[r²SCAN] rhombohedral Hf2Ti3Al2C3 (R3m, rhombohedral), N dopant on a C site (N_{C}) (next to 6 Hf), 1/12 substitution (remark: doubtful): energy of substitution = -1.97 eV
[r²SCAN] monoclinic Hf2ZnP (P21/m, monoclinic): average volume of hafnium atoms by Bader partitioning = 15.0 Å^3, average volume of zinc atoms by Bader partitioning = 17.3 Å^3, average volume of phosphorus atoms by Bader partitioning = 20.1 Å^3
[r²SCAN] orthorhombic TiRuO4 (Cmmm, orthorhombic): electronic DOS at the Fermi energy = 0.10 per eV per atom
[r²SCAN+rVV10 with HSE06 band edges] Cmcm ZrSi2(010) on Pbcn CaNb2O6(010) (remark: this method failed a lab check: a barrier's change between two metals on one substrate): electron injection barrier = 0.512 eV, hole injection barrier = 4.77 eV
[HSE06 + SOC] Mg6CdZnO8 (P4/mmm), holes: Seebeck coefficient S at T = 600 K and doping concentration 1e+18 cm⁻³ = 571 μV K⁻¹, Seebeck coefficient S at T = 600 K and doping concentration 1e+19 cm⁻³ = 372 μV K⁻¹, Seebeck coefficient S at T = 600 K and doping concentration 1e+20 cm⁻³ = 175 μV K⁻¹, Seebeck coefficient S at T = 600 K and doping concentration 1e+21 cm⁻³ = 27 μV K⁻¹
[r²SCAN with HSE06 band edges] rhombohedral ZnInGaO4 (R3m, rhombohedral), Ca dopant on an In site (Ca_{In}) (remark: further charges may be stable): charge-state transition level (−/0) referenced to the VBM = 0.65 eV, charge-state transition level (−/0) under the CBM = 2.36 eV
[r²SCAN] triclinic Pr2Mo4O15 (P-1, triclinic): electron effective mass m_e* at 7° from a = 32 m0
[MACE-MPA-0 (machine-learned potential)] orthorhombic V2Fe3Pt3 (Pmmm, orthorhombic): E_f = -0.36 eV per atom